Calculated properties

1. BaSc₂S₄ (Pnma), n-type carriers: r²SCAN + spin-orbit coupling 600 K Seebeck coefficient when doped to 1e+18 carriers per cubic centimeter -539 μV/K, 600 K Seebeck coefficient when doped to 1e+19 carriers per cubic centimeter -343 μV/K, 600 K Seebeck coefficient when doped to 1e+20 carriers per cubic centimeter -159 μV/K, 600 K Seebeck coefficient when doped to 1e+21 carriers per cubic centimeter -47 μV/K
2. ordered RuSb₀.₅As₁.₅ (Pm), free holes: HSE06 + spin-orbit coupling 600 K Seebeck coefficient when doped to 1e+18 carriers per cubic centimeter 573 μV/K, 600 K Seebeck coefficient when doped to 1e+19 carriers per cubic centimeter 390 μV/K, 600 K Seebeck coefficient when doped to 1e+20 carriers per cubic centimeter 214 μV/K, 600 K Seebeck coefficient when doped to 1e+21 carriers per cubic centimeter 102 μV/K
3. Ba(N3)Cl (P21/m), holes: HSE06 + spin-orbit coupling (remark: The holes are so heavy that they may hop rather than move in bands, which the calculation assumes) 600 K Seebeck coefficient when doped to 1e+18 carriers per cubic centimeter 834 μV/K, 600 K Seebeck coefficient when doped to 1e+19 carriers per cubic centimeter 636 μV/K, 600 K Seebeck coefficient when doped to 1e+20 carriers per cubic centimeter 437 μV/K, 600 K Seebeck coefficient when doped to 1e+21 carriers per cubic centimeter 238 μV/K
4. ordered In₀.₇₅Al₀.₂₅As (P-43m), n-type carriers: HSE06 + spin-orbit coupling 600 K Seebeck coefficient when doped to 1e+18 carriers per cubic centimeter -239 μV/K, 600 K Seebeck coefficient when doped to 1e+19 carriers per cubic centimeter -91 μV/K
5. Nb₃TeI₇ (P3m1), free holes: HSE06 + spin-orbit coupling 600 K Seebeck coefficient when doped to 1e+18 carriers per cubic centimeter 686 μV/K, 600 K Seebeck coefficient when doped to 1e+19 carriers per cubic centimeter 488 μV/K, 600 K Seebeck coefficient when doped to 1e+20 carriers per cubic centimeter 298 μV/K, 600 K Seebeck coefficient when doped to 1e+21 carriers per cubic centimeter 137 μV/K
6. Y₂ZnS₄ (Pnma), free holes: HSE06 + spin-orbit coupling 600 K Seebeck coefficient when doped to 1e+18 carriers per cubic centimeter 616 μV/K, 600 K Seebeck coefficient when doped to 1e+19 carriers per cubic centimeter 419 μV/K, 600 K Seebeck coefficient when doped to 1e+20 carriers per cubic centimeter 233 μV/K, 600 K Seebeck coefficient when doped to 1e+21 carriers per cubic centimeter 83 μV/K
7. Ba₃AsN (P6₃/mmc), free holes: HSE06 + spin-orbit coupling 600 K Seebeck coefficient when doped to 1e+18 carriers per cubic centimeter 473 μV/K, 600 K Seebeck coefficient when doped to 1e+19 carriers per cubic centimeter 283 μV/K, 600 K Seebeck coefficient when doped to 1e+20 carriers per cubic centimeter 138 μV/K, 600 K Seebeck coefficient when doped to 1e+21 carriers per cubic centimeter 90 μV/K
8. Ga2SeS2 (Imm2), holes: HSE06 + spin-orbit coupling 600 K Seebeck coefficient when doped to 1e+18 carriers per cubic centimeter 646 μV/K, 600 K Seebeck coefficient when doped to 1e+19 carriers per cubic centimeter 448 μV/K, 600 K Seebeck coefficient when doped to 1e+20 carriers per cubic centimeter 256 μV/K, 600 K Seebeck coefficient when doped to 1e+21 carriers per cubic centimeter 95 μV/K
9. scheelite-type hafnium germanate, n-type carriers: HSE06 + spin-orbit coupling 600 K Seebeck coefficient when doped to 1e+18 carriers per cubic centimeter -698 μV/K, 600 K Seebeck coefficient when doped to 1e+19 carriers per cubic centimeter -499 μV/K, 600 K Seebeck coefficient when doped to 1e+20 carriers per cubic centimeter -304 μV/K, 600 K Seebeck coefficient when doped to 1e+21 carriers per cubic centimeter -129 μV/K
10. Ba2LaSbO6 (R-3), holes: r²SCAN + spin-orbit coupling 600 K Seebeck coefficient when doped to 1e+18 carriers per cubic centimeter 843 μV/K, 600 K Seebeck coefficient when doped to 1e+19 carriers per cubic centimeter 645 μV/K, 600 K Seebeck coefficient when doped to 1e+20 carriers per cubic centimeter 446 μV/K, 600 K Seebeck coefficient when doped to 1e+21 carriers per cubic centimeter 247 μV/K
11. Zn₃Al₂Te₆ (R3), free holes: HSE06 + spin-orbit coupling 600 K Seebeck coefficient when doped to 1e+18 carriers per cubic centimeter 597 μV/K, 600 K Seebeck coefficient when doped to 1e+19 carriers per cubic centimeter 399 μV/K, 600 K Seebeck coefficient when doped to 1e+20 carriers per cubic centimeter 207 μV/K, 600 K Seebeck coefficient when doped to 1e+21 carriers per cubic centimeter 62 μV/K
12. Zn2Ta2O7 (C2/m), electrons: r²SCAN + spin-orbit coupling 600 K Seebeck coefficient when doped to 1e+18 carriers per cubic centimeter -637 μV/K, 600 K Seebeck coefficient when doped to 1e+19 carriers per cubic centimeter -440 μV/K, 600 K Seebeck coefficient when doped to 1e+20 carriers per cubic centimeter -247 μV/K, 600 K Seebeck coefficient when doped to 1e+21 carriers per cubic centimeter -88 μV/K
13. hafnium trisulphide (P2₁/m), free holes: HSE06 + spin-orbit coupling 600 K Seebeck coefficient when doped to 1e+18 carriers per cubic centimeter 689 μV/K, 600 K Seebeck coefficient when doped to 1e+19 carriers per cubic centimeter 491 μV/K, 600 K Seebeck coefficient when doped to 1e+20 carriers per cubic centimeter 295 μV/K, 600 K Seebeck coefficient when doped to 1e+21 carriers per cubic centimeter 119 μV/K
14. Ba3ZnSb2O9 (P63/mmc), electrons: HSE06 + spin-orbit coupling 600 K Seebeck coefficient when doped to 1e+18 carriers per cubic centimeter -438 μV/K, 600 K Seebeck coefficient when doped to 1e+19 carriers per cubic centimeter -246 μV/K, 600 K Seebeck coefficient when doped to 1e+20 carriers per cubic centimeter -91 μV/K
15. Ba₃Ca₂Si₂N₆ (C2/c), n-type carriers: r²SCAN + spin-orbit coupling 600 K Seebeck coefficient when doped to 1e+18 carriers per cubic centimeter -521 μV/K, 600 K Seebeck coefficient when doped to 1e+19 carriers per cubic centimeter -325 μV/K, 600 K Seebeck coefficient when doped to 1e+20 carriers per cubic centimeter -145 μV/K
16. barium aluminum pentafluoride (P2₁2₁2₁), n-type carriers: r²SCAN + spin-orbit coupling 600 K Seebeck coefficient when doped to 1e+18 carriers per cubic centimeter -494 μV/K, 600 K Seebeck coefficient when doped to 1e+19 carriers per cubic centimeter -298 μV/K, 600 K Seebeck coefficient when doped to 1e+20 carriers per cubic centimeter -126 μV/K